Simulation summary

With DFT (r2SCAN), we obtain for tetragonal BaCa2Zn3Te2O12 (I41/acd) a conventional cell volume (160 atoms) of 2104 Å³ and a volume per atom of 13.15 Å³.
Calculations on ZrNb2C2 (C2/c) with DFT (r2SCAN) yield a volume of the unit cell (Z = 4) of 277.6 Å³.
Calculations on triclinic IrCu (P-1) with DFT (r2SCAN) yield a unit cell volume (10 atoms) of 138.1 Å³.
Calculations on monoclinic SrAl2Br8 (P2/c) with r²SCAN+rVV10 yield a volume of the unit cell (22 atoms) of 713.2 Å³ and a volume per atom of 32.42 Å³.
With PET-OMat-S (machine-learned potential), we obtain for tetragonal Mn5FeCo4 (P4/mmm) a volume of the conventional unit cell (Z = 1) of 114.4 Å³ and a volume per atom of 11.44 Å³.
With r²SCAN+rVV10, we obtain for orthorhombic Sb2SeS2 (Pnma) a unit cell volume of 513.2 Å³, a number of formula units Z of 4 and a volume per atom of 25.66 Å³.
With DFT (PBEsol), we obtain for rock-salt LaAs a unit-cell volume (Z = 4) of 227.6 Å³ and a volume per atom of 28.45 Å³.
With DFT-LDA, we obtain for NaCdP (P63/mmc) a unit cell volume (Z = 2) of 126.3 Å³.
Calculations on HfNb2O6 (C222) with DFT (PBE) yield a unit cell volume (18 atoms) of 428.3 Å³.
Calculations on cubic CsRbPtCl6 (F-43m) with DFT (r2SCAN) yield a unit cell volume (Z = 4) of 1047 Å³ and a volume per atom of 29.09 Å³.
Calculations on rhombohedral Sn2Ge3SeTe4 (R3m) with rVV10 yield a cell volume (hexagonal axes, 30 atoms) of 906.6 Å³ and a volume per atom of 30.22 Å³.
Calculations on orthorhombic Mg2Pd3In5 (Cmc21) with DFT (r2SCAN) yield a volume of the unit cell of 812.4 Å³ and a number of atoms in the cell of 40.
Calculations on HfTi2GeO8 (Cmmm) with PET-OMAD-S (machine-learned potential) yield a cell volume V (Z = 2) of 254.4 Å³.
With r²SCAN+U, we obtain for CaCoTc2O6 (Pc) a volume of the unit cell (Z = 2) of 220.2 Å³.
With DFT (PBEsol), we obtain for body-centered cubic Au a unit-cell volume (2 atoms) of 34.73 Å³.
Calculations on InScAl2O6 (R3) with DFT (PBEsol) yield a unit cell volume (hexagonal axes) of 299.7 Å³, a number of atoms in the cell of 30 and a volume per atom of 9.990 Å³.